Ti3GaVSe8 (R3m) by PET-OMat-S (machine-learned potential) => unit-cell volume (hexagonal axes, 39 atoms) 866.8 Å³
BeCd2Te3 (#36) by PET-OMat-S+D3(BJ) (machine-learned potential) => unit-cell volume (Z = 4) 710.5 Å³
FeAuNi (I4mm) by r2SCAN meta-GGA => unit-cell volume 80.97 Å³, number of formula units Z 2
Au2CuPSe4 (#82) by DFT (PBEsol) => unit-cell volume 359.7 Å³, number of atoms in the cell 16, volume per atom 22.48 Å³
AgZn7 (#225) by r2SCAN meta-GGA => unit-cell volume (Z = 4) 468.2 Å³
Ca2N (#166) by r2SCAN+D3(BJ) => unit-cell volume (hexagonal axes) 210.6 Å³, number of atoms in the cell 9
InSeI (#156) by rev-vdW-DF2 => unit-cell volume (3 atoms) 93.66 Å³
BeB2 (#186) by r2SCAN meta-GGA => unit-cell volume 45.84 Å³, number of atoms in the cell 6